Calculated properties

crystal & symmetry & case & method & remark & result \\
\hline
Cu2(fumarate)(fumarate)(difluoropyrazine) & - & - & r²SCAN-D4 & - & E_bind(CF4) 24.2 kJ/mol; E_bind(NF3) 21.0 kJ/mol; D_calc 1.03 g cm⁻³; PLD 5.2 Å \\
O8 S3 & P1 & - & HSE06 & - & theoretical Eg^dir 6.13 eV \\
zinc-blende ZnTe & - & (001)-plane biaxial strain: +1.6%, cell clamped out of plane & revPBE & - & strain energy per atom 4.018 meV atom⁻¹; mean in-plane stress (negative in compression) 1.309 GPa \\
Br4 Cd1 Rb2 & I4/mmm & - & HSE06 & - & theoretical band gap 3.55 eV \\
ScWRe2B2 & P-62m & no spin & r2SCAN & - & E_f -0.39 eV/atom \\
Cd1 P4 Sr2 Zn3 & Pm & - & r²SCAN, averaged at 300 K & - & average effective mass of holes 0.40 mₑ \\
Lu1 Sn1 Zn1 & F-43m & - & r2SCAN & - & density of states within about 0.2 eV of the Fermi energy 0.445 states/eV per atom; average Fermi velocity 7.099 10⁵ m/s \\
Ca1 P3 Rh6 Si1 & P-6m2 & - & r2SCAN & - & D_calc 8.31 g cm⁻³; E_hull (compound itself excluded from the hull) 1 meV atom⁻¹; cohesive energy 5.47 eV/atom; total DOS at the Fermi energy 0.45 per eV per atom \\
Co1 Ti1 & Pm-3m & - & PBEsol & the magnetic order is undecided & maximum magnetic moment on an individual atom 0.76 Bohr magnetons; magnetisation μ0M 0.33 T; spin polarization ratio at the Fermi energy (absolute value) 19 %; energy of the lowest non-ferromagnetic order relative to the ferromagnetic state 0.0 meV per magnetic atom \\
O5 S3 W4 & Cm & two-dimensional crystal, 1 layer thick & r²SCAN+rVV10 & - & cleaving energy 0.29 J m⁻² \\
Ba2 Ge1 Mn4 P3 & P4mm & - & r2SCAN & - & net magnetic moment μ 0.00 μ_B/atom \\
Ba2 I2 O1 & Ibam & - & r²SCAN+rVV10 & - & D_calc 5.10 g cm⁻³; E_hull (compound itself excluded from the hull) -40 meV atom⁻¹; cohesive energy 4.55 eV/atom \\
cubic strontium fluoride & - & (001)-plane biaxial strain: -3.6%, cell clamped out of plane & PBEsol & - & strain energy per atom 26.61 meV atom⁻¹; mean in-plane stress (negative in compression) -7.381 GPa \\
Eu1 Pt1 Sb1 & Pnma & - & r2SCAN & - & D_calc 11.10 g cm⁻³; E_hull (compound itself excluded from the hull) -109 meV atom⁻¹; cohesive energy 4.60 eV/atom; total DOS at the Fermi energy 0.73 per eV per atom \\
Ni3 O6 Zn2 & C2/m & - & r²SCAN+rVV10 & - & E_f -1.27 eV/atom \\
rutile-type iridium oxide & - & under 3 GPa & r2SCAN & - & ρ0λ along c 16.02 10⁻¹⁶ Ω m² \\